DFT results

formula	space group	system	method	remark	result
MgGeAs2(110)/InGaP2(112) [zincblende (110)] interface	-	-	r²SCAN+rVV10	not checked against measurements	valence band offset (MgGeAs2 relative to InGaP2) 0.02 eV; conduction band offset (MgGeAs2 relative to InGaP2) -0.14 eV
SrAuO2	C2/m	-	DFT-r2SCAN	-	bulk modulus B0 93 GPa
InGeSe3	P-31m	-	r²SCAN+rVV10	-	stiffness matrix element C11 104 GPa; stiffness matrix element C12 33.0 GPa; stiffness matrix element C13 10.0 GPa; stiffness matrix element C33 32.0 GPa; stiffness matrix element C44 7.6 GPa; stiffness matrix element C15 2.3 GPa
hexagonal InPd6Te2	No. 189	-	DFT-r2SCAN	-	stiffness matrix element C11 166 GPa; stiffness matrix element C12 126 GPa; stiffness matrix element C13 116 GPa; stiffness matrix element C33 120 GPa; stiffness matrix element C44 18.2 GPa
TaN(11-20) (P-62m) on top of Zn2SnO4(010) [spinel (110)]	-	-	r²SCAN+rVV10	-	minimum distance across the interface d_min 2.18 Å
Ag2MoO4(110) on top of ZnSe2(110)	-	-	r²SCAN+rVV10	-	work of separation 0.85 J/m²; minimum distance across the interface d_min 1.95 Å; potential step due to the interface dipole -0.25 eV
orthorhombic CuGeO3	No. 51	-0.5% uniaxial strain along [010]	r²SCAN+D3(BJ)	not the ground state	lowest Γ-point phonon frequency excluding acoustic modes (imaginary reported as negative) 55.50 cm^-1
monoclinic Cu3Ba2NaS5	No. 12	-	vdW-DF-cx	-	ΔEf -1.10 eV/atom
anti-K2NiF4-type Sr4P2O	-	-	r²SCAN+rVV10	-	average Bader volume of Sr 19.6 Å^3; average Bader volume of P 44.3 Å^3; average Bader volume of O 15.4 Å^3
monoclinic Zr4ScN5	No. 12	-	DFT-r2SCAN	-	bulk modulus B0 253 GPa
rhombohedral ZnMgO2	No. 160	-	HSE06+BSE	-	n at 589 nm including e–h interaction 2.016
SrCaY4S8	R3m	-	r²SCAN+rVV10	-	shear modulus G 15.3 GPa; E 42.3 GPa; Poisson ratio (ν) 0.39; density ρ 3.21 g/cm³; modulus of hydrostatic compression 61.6 GPa; elastic anisotropy index Aᵁ 1.4